First-principles data

According to r2SCAN+rVV10, TiSnS2 (titanium tin sulfide) (P3m1, #156) has an interband ε2 (0.5 eV) of 28, an interband ε2 (0.75 eV) of 29, an interband ε2 (1 eV) of 14, an interband ε2 (1.25 eV) of 15, an interband ε2 (1.5 eV) of 15 and an interband ε2 (2 eV) of 11.
According to r2SCAN+rVV10, Ba2TeF2 (I4/mmm, #139) has a mean on site force constant (Ba) of 91 N/m, a mean on site force constant (Te) of 54 N/m and a mean on site force constant (F) of 60 N/m.
At the r2SCAN meta-GGA level, CaY4S6 (calcium yttrium sulfide) (Cmcm, #63) shows an energy of formation of -2.4 eV per atom.
According to r2SCAN+rVV10, CaInAs (calcium indium arsenide) (P4/nmm, #129) has an elastic constant (C11) of 76.2 GPa, an elastic constant (C12) of 44.5 GPa, an elastic constant (C13) of 15.4 GPa, an elastic constant (C33) of 79.9 GPa, an elastic constant (C44) of 19.7 GPa and an elastic constant (C66) of 41.4 GPa.
At the r2SCAN+U+rVV10 level, CoMn2O6 (cobalt manganese oxide) (P-31m, #162) shows a quadrupole coupling size (Mn) of 18.2 MHz, a highest NQR line (Mn) of 5.45 MHz, a field gradient Vzz (O) of 3.88 ×10²¹ V/m², a field gradient's asymmetry (O) of 0.89, a quadrupole coupling size (O) of 2.40 MHz and a highest NQR line (O) of 0.646 MHz.
At the r2SCAN+rVV10 level, Rb2BaInSb2 (rubidium barium indium antimonide) (Pmc21, #26) shows an electrons per atom (filled shells, In 5p) of 2.1, an electrons per atom (filled shells, Sb 5s) of 1.7, a band centre from the Fermi level (filled shells, Sb 5s) of -8.92 eV, an electrons per atom (filled shells, Sb 5p) of 4.3 and a band centre from the Fermi level (filled shells, Sb 5p) of -1.87 eV.
At the r2SCAN meta-GGA level, the Ga2AsSb(001)/Ni2In3 interface shows an interface energy of 0.69 J/m².
At the r2SCANh level, MgZnIn4Ge2N8 (Pc, #7) shows a static permittivity of 11.